{"compound": "Ag2GeS3", "space_group": "Cmc21", "system": "Cl on S's site, site 8b at 0.16 0.2 0.39, in the growth that favours it most", "method": "r2SCAN with HSE06 band edges", "remark": "further charges may be stable", "formation energy E_f of the defect with charge +1 for a Fermi level at the top of the valence band [eV]": -0.36, "formation energy E_f of the defect with charge 0 for a Fermi level at the top of the valence band [eV]": 0.98, "formation energy E_f of the defect with charge -1 for a Fermi level at the top of the valence band [eV]": 2.16}
{"compound": "rutile MgF2", "space_group": "No. 136", "system": "point defect Li_{Mg}, at the defect's most favorable μ limit", "method": "r2SCAN with HSE06 band edges", "remark": "further charges may be stable", "formation energy E_f of the defect with charge 0 for a Fermi level at the top of the valence band [eV]": 0.96, "formation energy E_f of the defect with charge -1 for a Fermi level at the top of the valence band [eV]": 3.85}